DFT results

Compound & Space group & Case & Method & Remark & Result \\
\hline
4H-carborundum & - & interstitial Ar (Ar_i) diffusion, neutral charge state & DFT-r2SCAN & At the highest saddle the closed shell isn't the lowest electronic state; this method missed its lab check & (0 0 1) in-plane migration barrier 2.15 eV \\
Sr6Sb2AsSe & P21/c & 121Sb Mössbauer spectrum & r2SCAN+rVV10 & - & Sb isomer shift δ (vs. InSb) 1.16 mm/s; e²qQ for Sb 3.01 mm/s; Vzz(Sb) -6.87 ×10²¹ V/m²; antimony electric field gradient (EFG) asymmetry parameter 0.78 \\